mBEEF gives CaPb$_{2}$B$_{6}$O$_{12}$ (R-3) a theoretical lowest direct bandgap of 5.058 eV. DFT-HSE06 gives Fr$_{2}$KCdF$_{6}$ (No. 225) a theoretical E$_{g}$^dir of 0.44 eV. DFT-r2SCAN gives CaH4C4O6 (C2221) a shear elastic modulus of 23.5 GPa, a modulus of elasticity of 61.7 GPa, a ν of 0.31, a theoretical density of 2.29 g/cm^3, a bulk modulus of elasticity of 52.3 GPa and an A^U of 1.8. r²SCAN+rVV10 predicts that a-Si$_{37}$Te$_{40}$Se$_{23}$ (remark: a learned potential made the glass) has a constant-volume specific heat (harmonic approximation, 100 K) of 0.189 kJ/(kg K), a constant-volume specific heat (harmonic approximation, 150 K) of 0.230 kJ/(kg K), a constant-volume specific heat (harmonic approximation, 200 K) of 0.256 kJ/(kg K), a constant-volume specific heat (harmonic approximation, 250 K) of 0.273 kJ/(kg K), a constant-volume specific heat (harmonic approximation, 300 K) of 0.283 kJ/(kg K) and a constant-volume specific heat (harmonic approximation, 400 K) of 0.295 kJ/(kg K). DFT-r2SCAN predicts that Rh$_{3}$Ho$_{7}$ (P6$_{3}$mc) has a CIE 1976 lightness of 76, a redness (a*) of 2, a CIE b* of -1 and a chroma in the CIE L*a*b* colour space of 3. DFT-r2SCAN predicts that CoMnGe (P3m1) (at 600 kelvin) has a cutoff frequency for 50% of the phonon heat transport of 75 cm^-1 and a cutoff frequency for 90% of the phonon heat transport of 193 cm^-1. DFT-r2SCAN predicts that AlRhSc (P-62m) has an Al NQCC (absolute value) of 2.90 MHz and a highest-frequency Al NQR line of 0.812 MHz. r²SCAN+rVV10 with HSE06 band edges predicts that the cubic BAs (100)/cubic BeS (100) heterointerface, lattice match 3 (remark: this method missed its lab check) has a valence band offset E$_{v}$(BAs) − E$_{v}$(BeS) of 2.98 eV and a conduction band offset E$_{c}$(BAs) − E$_{c}$(BeS) of 0.66 eV. r²SCAN+rVV10 predicts that In$_{2}$CuAsTe$_{2}$ (I-4m2) (at 300 kelvin) has a median heat-carrier MFP of 130 nm, a v$_{median}$ of heat-carrying phonons of 1.9 km/s and a median lifetime of the phonons responsible for heat conduction of 63 ps. DFT-r2SCAN gives Sn$_{6}$Fe$_{6}$Sc (P6/mmm) an imaginary part of the interband dielectric function at 0.5 eV of 46, an imaginary part of the interband dielectric function at 0.75 eV of 49, an imaginary part of the interband dielectric function at 1 eV of 35, an imaginary part of the interband dielectric function at 1.25 eV of 31, an imaginary part of the interband dielectric function at 1.5 eV of 26 and an imaginary part of the interband dielectric function at 2 eV of 23. r²SCAN+rVV10 with HSE06 band edges gives an As-for-Se substitution in Ba$_{2}$TeSe$_{2}$ (I4/mmm) a ZPL position for electron capture by a center of charge 0 of 1.13 eV, an E$_{rel}$ (e⁻ capture at q = 0) of 0.40 eV, a mean phonon energy E$_{ph}$ for capture of an electron by the 0 charge state of 14 meV, a lower limit of the Huang-Rhys parameter for electron capture at q = 0 of 27.9, a classical activation energy for non-radiative electron capture by a centre of charge 0 of 0.34 eV and an emission peak energy for radiative electron capture in charge state 0 of 0.74 eV. DFT-HSE06 predicts that C on N's site next to N on O's site in Si2N2O (Cmc21) (remark: shallow levels aren't counted) has a q$_{max}$ (most positive stable charge) of 2 e and a q$_{min}$ (most negative stable charge) of -2 e. DFT-r2SCAN predicts that AgCuOS (P21/m) has a stiffness matrix element C$_{46}$ of -0.5 GPa. DFT-r2SCAN gives ZrBaF$_{6}$ (R-3m) an electron effective mass of 9.80 m_0. DFT-r2SCAN predicts that Pd$_{9}$HfMg$_{2}$ (P4/mmm) has a ⟨q$_{Bader}$⟩(Mg) of 1.61 e, a ⟨q$_{Bader}$⟩(Hf) of 1.86 e and a ⟨q$_{Bader}$⟩(Pd) of -0.57 e. DFT-r2SCAN predicts that langasite-type HfGa$_{5}$La$_{3}$O$_{14}$ has a maximum directional lattice thermal conductivity at 300 K from the Boltzmann transport equation with r2SCAN of 1.72 W/m·K. r²SCAN+rVV10 predicts that LaTlTe$_{2}$ (R-3m) has a formation enthalpy of -1.32 eV/atom. DFT-r2SCAN gives CrRuPt2 (P4/mmm) a Cr 3d orbital occupancy per atom of 4.9, an E$_{F}$-referenced center of mass of the occupied Cr 3d partial DOS of -2.33 eV, a Ru 4d orbital occupancy per atom of 7.2, an E$_{F}$-referenced center of mass of the occupied Ru 4d partial DOS of -2.74 eV, a Pt 5d orbital occupancy per atom of 8.8 and an E$_{F}$-referenced center of mass of the occupied Pt 5d partial DOS of -4.19 eV. DFT-r2SCAN gives ScRhP (P21/m) a Sc 3d partial density of states at the Fermi level per eV per Sc atom of 0.49, a Rh 4d partial density of states at the Fermi level per eV per Rh atom of 0.71 and a P 3p partial density of states at the Fermi level per eV per P atom of 0.30. DFT-PBEsol gives Pd$_{3}$Np (P6$_{3}$/mmc) (remark: without LO-TO splitting) a highest optical phonon frequency at Γ of 187 cm^-1. DFT-r2SCAN predicts that Zn$_{6}$Au$_{4}$La (P-6m2) has a Zn 3d orbital occupancy per atom of 10 and an E$_{F}$-referenced center of mass of the occupied Zn 3d partial DOS of -7.53 eV. DFT-HSE06 predicts that ScZnAg$_{2}$F$_{7}$ (Imm2) has an electronic dielectric constant of 2.43, an index of refraction (n) of 1.56, a birefringence of 0.018, an electronic zero-frequency reflectivity R(0) of 0.048 and an optical polarizability of 11.8 Å³ per formula unit. SCAN+rVV10 gives Ba$_{2}$Li$_{2}$PSb (P-6m2) (remark: doubtful: it includes the strain energy of another functional's geometry) a formation enthalpy of -1.07 eV/atom. DFT-r2SCAN predicts that NdP$_{5}$ (P2$_{1}$/m) (at 300 kelvin) has a median group velocity v$_{g}$ of the heat carriers in the most thermally resistive direction of 1.7 km/s and a median phonon scattering time for heat-carrying modes in the direction of poorest heat conduction of 19 ps. In the lab, PbSe (Fm-3m) shows a C44 of 15.53 GPa (cubic, single crystal, 298 K). SCAN predicts that rock-salt PbSe has an elastic stiffness coefficient c$_{33}$ of 131 GPa, an elastic stiffness coefficient c$_{44}$ of 18.1 GPa and an elastic stiffness coefficient c$_{66}$ of 18.1 GPa. DFT-PBEsol gives a Pd$_{3}$PtW$_{2}$(110) slab (Pmm2) (6.8 Å thick layer) a density of states within about 0.2 eV of the Fermi energy of 0.735 states/eV per atom. PET-MAD-S 1.6+D3(BJ) (machine-learned potential) gives SbS$_{2}$ (C2/m) ((001) in-plane biaxial strain of +1%, no out-of-plane cell relaxation) (remark: without LO-TO splitting) a highest optical phonon frequency at Γ of 489 cm^-1. r²SCAN+rVV10 with the gap of HSE06, with independent particles gives SbSF (P2$_{1}$/c) a 193 nm k value of the film of 2.20 and a film refractive index at 193 nm of 2.23. DFT-HSE06 predicts that VLiTe$_{2}$ (P6$_{3}$/mmc) (-1% isotropic strain within the (0001) plane) has an ε$_{⊥}$ (normal to the (0001) plane) of 0.688 %. optPBE-vdW gives NiRu$_{2}$CoLa$_{2}$ (C2/m) a density of states within about 0.2 eV of the Fermi energy of 0.792 states/eV per atom, a spin polarization near E$_{F}$ of -11.23 % and a maximum local spin moment of 1.037 μB. DFT-r2SCAN predicts that Ga4AlInN6 (R3) (under biaxial strain of +1% in the (11-20) plane) has a V/N of 12.0 Å3/atom. r²SCAN with HSE06 band edges predicts that an O-site vacancy in Mg$_{2}$SeO$_{3}$F$_{2}$ (Pnma) (4c lattice site at (0.16, 0.25, 0.1) in reduced coordinates) (remark: further charges may be stable) has a 300 K emission peak width (FWHM) for capture of a CBM electron by the +1 charge state of 0.75 eV.